Calculated properties

r2SCAN+rVV10 run on caesium hexafluorotantalate (space group R-3) finished: net magnetic moment μ = 0.00 μB/atom
r2SCAN run on Ni4MoP (space group Pnma) finished: net magnetic moment μ = 0.16 μB/atom
r2SCAN+U run on CrIn2F6 (space group P-1) finished: net magnetic moment μ = 0.00 μB/atom
r2SCAN run on Pd2MoO6 (space group P42/mnm) finished: net magnetic moment μ = 0.00 μB/atom
optB88-vdW run on MnGe2SSe2 (space group Imm2) finished: net magnetic moment μ = 0.83 μB/atom
r2SCAN run on Sn3Sc5Si (space group P63/mcm) finished: net magnetic moment μ = 0.00 μB/atom
r2SCAN+rVV10 run on NpInNa2Cl6 (space group R3) finished: net magnetic moment μ = 0.40 μB/atom
r2SCAN run on CsGaTe2 (space group I-42d) finished: net magnetic moment μ = 0.00 μB/atom
r2SCAN+rVV10 run on C28H28N2Ni2O14 (space group P-1) finished: net magnetic moment μ = 0.00 μB/atom
r2SCAN run on hexavanadium tridecaoxide (space group Fmmm) finished: net magnetic moment μ = 0.00 μB/atom
r2SCAN+rVV10 run on Zn2OCN2 (space group P3m1) finished: net magnetic moment μ = 0.00 μB/atom
r2SCAN+rVV10 run on RuAg3I2Cl6 (space group C2/m) finished: net magnetic moment μ = 0.00 μB/atom
r2SCAN run on Al5V4 (space group C2/m) finished: net magnetic moment μ = 0.00 μB/atom
TM run on Fe3GaSi2 (space group P6/mmm), +0.8% biaxial strain in the (0001) plane finished: net magnetic moment μ = 0.00 μB/atom
PBEsol run on CoMn3Si(001) (space group P213), film thickness 9.0 Å (remark: doubtful: the cells may be in different spin or electronic states, so their differences needn't come from the stated change) finished: net magnetic moment μ = 0.50 μB/atom
r2SCAN run on BaIr2O6 (space group R3) finished: net magnetic moment μ = 0.00 μB/atom